First-principles data

With RPBE, we obtain for the (2-1-13) surface of Co4GaGe3 in R3 a specific surface energy of 1.19 J/m2.
Calculations on the Sc2ZrO(11-20) surface in #194 (6.3 Å thick film) with HISS (remark: doubtful: it includes the strain energy of another functional's geometry) yield a specific surface energy of 1.38 J/m2.
With DFT (r2SCAN), we obtain for the YNiRh2B(111) surface in #123 (nonmagnetic calculation) a specific surface energy of 2.13 J/m2.
With r2SCAN+U, we obtain for the double perovskite Ca2FeSbO6(010) surface (outermost layer 2 O, subsurface Ca) a specific surface energy of 1.43 J/m2.
With DFT (r2SCAN), we obtain for the Ta6Zn7(01-12) surface in #166 (outermost layer TaZn2, subsurface Ta) a specific surface energy of 2.39 J/m2.
Calculations on the Ba3CdZnSc2As2O5(105) surface in #119 with DFT (r2SCAN) yield a specific surface energy of 0.80 J/m2.
Calculations on the (100) surface of SrAu2SiSe4 in I222 (9.8 Å film) with r2SCAN+D4 yield a specific surface energy of 0.61 J/m2.
Calculations on the Hf2CN4(10-11) surface in #164 (14.2 Å thick film) with SevenNet-0 (machine-learned potential) yield a specific surface energy of 0.84 J/m2.
With r2SCAN+D4, we obtain for the VS2I2(10-1) surface in #2 a specific surface energy of 0.20 J/m2.
Calculations on the BaPb7Ti12O32(112) surface in #8 with r2SCAN+rVV10 yield a specific surface energy of 0.77 J/m2.
With DFT (r2SCAN), we obtain for the monoclinic barium magnesium disilicate(110) surface (outermost layer O, subsurface O and Si) a specific surface energy of 0.78 J/m2.
With r2SCAN+rVV10, we obtain for the t-tellurium(20-21) surface a specific surface energy of 0.35 J/m2.
With r2SCAN+rVV10, we obtain for the Cs2FeVS4(102) surface in #22 (remark: perhaps lowered by a distortion) a specific surface energy of 0.16 J/m2.
In experiments on Zr (α (hcp), P63/mmc), the mean surface energy is 1.9 J/m². With r2SCAN+D4, we obtain for the (01-18) surface of zirconium (Zr) in #166 a specific surface energy of 1.77 J/m2.
With DFT (r2SCAN), we obtain for the ZnBe2N2(110) surface in #36 a specific surface energy of 0.94 J/m2.
Calculations on the Pb4GeTe5(110) surface in #79 (14.2 Å thick film) with rev-vdW-DF2 (remark: doubtful: it includes the strain energy of another functional's geometry) yield a specific surface energy of 0.39 J/m2.
Calculations on the Ta5Ru(310) surface in #12 with DFT (r2SCAN) yield a specific surface energy of 2.77 J/m2.
Calculations on the ScBi2AlO6(010) surface in #14 (8.4 Å thick film) with MACE-MPA-0 (machine-learned potential) yield a specific surface energy of 0.73 J/m2.
Calculations on the (010) surface of strontium orthogermanate (Sr2GeO4) in #70 (10.4 Å thick film) with r2SCAN+D3(BJ)-ATM yield a specific surface energy of 1.17 J/m2.
With DFT (r2SCAN), we obtain for the Ca3LaHf4O12(10-1) surface in #6 a specific surface energy of 1.13 J/m2.
With DFT (r2SCAN), we obtain for the Sr3Fe2O7(103) surface in #139 (outermost layer half a layer of FeO, subsurface half a layer of Sr, O, half a layer of FeO and O) a specific surface energy of 1.52 J/m2.
Calculations on the (211) surface of Al2BiP in I-42d with DFT (r2SCAN) yield a specific surface energy of 0.74 J/m2.
Calculations on the TiFeRuSi(100) surface in #216 (nonmagnetic calculation) with DFT (r2SCAN) yield a specific surface energy of 3.21 J/m2.
Calculations on the ScCoGe(001) surface in #62 (outermost layer Sc, subsurface Ge) with DFT (r2SCAN) yield a specific surface energy of 1.97 J/m2.
Calculations on the (111) surface of VRh3 in Pm-3m (ending in VRh3 over VRh3) with DFT (r2SCAN) yield a specific surface energy of 2.47 J/m2.
With DFT (r2SCAN), we obtain for the TaTc(210) surface in #221 a specific surface energy of 3.50 J/m2.
With DFT (r2SCAN), we obtain for the KNaMoO2F4(111) surface in #129 (outermost layer O, subsurface MoF3) a specific surface energy of 0.10 J/m2.
With DFT-PBEsol, we obtain for the Ru3Ga2Al(010) surface in #65 (6.3 Å thick film) a specific surface energy of 2.00 J/m2.
With DFT (r2SCAN), we obtain for the Co2Ir(201) surface in #8 a specific surface energy of 2.45 J/m2.
With DFT (r2SCAN), we obtain for the Zr6BeB11(10-12) surface in #189 a specific surface energy of 3.43 J/m2.
Calculations on the (01-12) surface of HfTa2Co2CuInSn2 in P3m1 (no spin) with DFT (r2SCAN) (remark: may be polar) yield a specific surface energy of 2.23 J/m2.
Calculations on the V3CoNi2Si3(11-20) surface in #156 (5.6 Å thick film) with hybrid DFT (HSE06) (remark: doubtful: it includes the strain energy of another functional's geometry) yield a specific surface energy of 1.52 J/m2.